- PbSc3C [Pm-3m]: DFT-r2SCAN conventional cell volume (Z = 1) 94.46 Å³
- Ti2CN [R-3m]: DFT-r2SCAN unit cell volume (hexagonal axes, 12 atoms) 117.5 Å³
- C4H12O3P2 [C2/c]: r2SCAN+rVV10 conventional cell volume (Z = 4) 756.0 Å³
- RhZnInO4 [Imma]: HSEsol volume of the unit cell 321.4 Å³, number of atoms in the cell 28
- MoSeS [P-6m2]: PET-MAD-S 1.6+D3(BJ) (machine-learned potential) volume of the unit cell (12 atoms) 230.5 Å³
- Hg3CuZr4 [I4/mmm]: DFT-PBE conventional cell volume 328.3 Å³, number of formula units Z 2
- Np2Ni2Sn [P4/mbm]: DFT-r2SCAN volume of the unit cell (Z = 2) 201.6 Å³
- chalcopyrite CuInSe2 [I-42d]: DFT-PBE conventional cell volume (16 atoms) 407.2 Å³, volume per atom 25.45 Å³